Calculated properties

[r²SCAN] LaIrPtSi2 (P4/nmm): density of states N(E) averaged over approximately EF ± 0.2 eV = 0.306 states/eV per atom, Hill shear modulus = 87.43 GPa, polycrystalline Young's modulus (Hill) = 223.1 GPa, elastic stiffness c11 = 288.5 GPa, elastic stiffness c12 = 107.1 GPa, elastic stiffness c13 = 115.4 GPa
[r²SCAN+rVV10] SrLaRh (R-3m): free-carrier plasma frequency = 2.46 eV, square root of the mean-square Fermi velocity = 4.22 ×10⁵ m/s, product of resistivity and mean free path = 36.4 ×10⁻¹⁶ Ω m², minimum plasma frequency = 2.40 eV, plasma frequency along the direction where it is highest = 2.57 eV, figure of merit ρλ along the optimal transport axis = 33.8 ×10⁻¹⁶ Ω m²
[r²SCAN with HSE06 band edges] TiGa3 on 3C-SiC(001) (remark: this method failed its lab check): φBn = 0.30 eV, φBp = 1.92 eV
[r²SCAN] orthorhombic GeO2 (Pna21, #33): lattice parameter a = 5.146 Å, cell length b = 7.117 Å, lattice parameter c = 5.052 Å, theoretical density = 3.756 g/cm3 [lab value: GeO2 (phase not stated): density 4.228 g/cm³ (298 K)]
[HSE06 with spin-orbit coupling] CsKNaBP2 (P4/nmm): theoretical electronic band gap = 2.63 eV
[r²SCAN] Sc3TiCu2 (P4mm): electric field gradient Vzz at Ti = 1.16 ×10²¹ V/m², electric field gradient asymmetry η at the titanium nucleus = 0.00, unsigned quadrupole coupling constant (QCC) of Ti = 6.94 MHz, highest pure quadrupole resonance frequency of titanium = 1.49 MHz
[HSE] SrTiO3 (I4/mcm), Li migration by the interstitial mechanism, tetragonal, charge +1: energy barrier for three-dimensional migration = 0.80 eV
[DFT-LDA] ScTlGeI6 (P312): formation energy per atom = -1.13 eV atom⁻¹
[DD-RSH-CAM] monoclinic AlCsInO4Rb (P2/m, #10): theoretical smallest valence-to-conduction band gap at the same k-point = 5.488 eV
[rVV10] trigonal STaTe3Zr (P3m1, #156): lowest zone-center optical phonon frequency (negative if imaginary) = 22.76 cm^-1
[HSE06 + SOC] orthorhombic Li2O (Pnma, #62), holes in the valence band: S (300 K, doping 1e+18 cm⁻³) = 674 μV K⁻¹, S (300 K, doping 1e+19 cm⁻³) = 477 μV K⁻¹, S (300 K, doping 1e+20 cm⁻³) = 288 μV K⁻¹, S (300 K, doping 1e+21 cm⁻³) = 127 μV K⁻¹
[r²SCAN] tetragonal Ag2F4Pb (I41/amd, #141): E(VB) − E(VB−1) = 0.01 eV
[r²SCAN shifted to the HSE06 gap] monoclinic AgGe2Na5S7 (C2/c, #15): threshold energy for direct absorption of 1 per micrometer = 3.37 eV, theoretical absorption threshold measured from the band-gap energy = 0.43 eV, threshold energy for direct absorption of 10 per micrometer = 3.63 eV, coefficient of direct absorption for 589 nm light = 0.00 per μm, theoretical maximum power conversion efficiency of a 0.5 μm thick solar cell from direct absorption = 2.7 %
[r²SCAN] monoclinic O6Pb2SbTm (C2/c, #15): elastic stiffness C46 = 11.0 GPa
[r²SCAN] tetragonal MoPa2Si2 (P4/mbm, #127): absorption cross section per unit volume of a small sphere in water from 400 to 700 nm = 12 μm²/μm³, absorption cross section per unit volume of a small sphere in water from 700 to 1350 nm = 4.2 μm²/μm³
[r²SCAN] tetragonal Cu2InMg2 (P4/mbm, #127): reflectance at 450 nm = 81 %, reflectance at 550 nm = 84 %, reflectance at 633 nm = 85 %, reflectance at 650 nm = 84 %
[r²SCAN] tetragonal Bi3Pd12Sc (P4/mmm, #123): resistivity–mean free path product along the worst axis = 50.1 ×10⁻¹⁶ Ω m²
[r²SCAN] ZrAg5 (P4/mmm): nearest-neighbour Ag–Ag distance = 2.88 Å, nearest-neighbour Zr–Zr distance = 2.97 Å
[r²SCAN+rVV10] monoclinic K2PbTe6Th2 (C2/m, #12): electric field gradient Vzz at Th = 2.20 ×10²¹ V/m², electric field gradient asymmetry η at the thorium nucleus = 0.34, unsigned quadrupole coupling constant (QCC) of Th = 166 MHz, highest pure quadrupole resonance frequency of thorium = 48.7 MHz
[r²SCAN] triclinic Gd2O14STe4 (P-1, #2): elastic stiffness C24 = 5.7 GPa, elastic stiffness C25 = 3.5 GPa, elastic stiffness C26 = 0.5 GPa, elastic stiffness C34 = 13.1 GPa, elastic stiffness C35 = 5.6 GPa, elastic stiffness C36 = 6.3 GPa
[r²SCAN] tetragonal BrF4Na (I4/mcm, #140): Pugh's ductility index (B/G) = 2.00, speed of sound (longitudinal) = 4.02 km/s, S-wave velocity VS = 2.20 km/s, average elastic wave velocity vm = 2.46 km/s, Debye temperature TD = 302 K, glass limit of κ_lat = 0.80 W/m·K
[DFT-LDA] trigonal ordered In0.5Ga0.5Te (P3m1, #156) (remark: doubtful: it includes the strain energy of another functional's geometry): formation energy per atom = -0.27 eV atom⁻¹
[r²SCAN] monoclinic FeO4Zn (P2/c, #13): theoretical density = 5.24 g/cm3, formation energy ΔEcp relative to the most competing phases = 196 meV per atom, cohesive energy (E_coh) = 3.98 eV atom⁻¹
[r²SCAN] orthorhombic Pd6Sc5Zr (Immm, #71): average net Bader charge per Sc atom = 1.60 e, average net Bader charge per Zr atom = 1.62 e, average net Bader charge per Pd atom = -1.60 e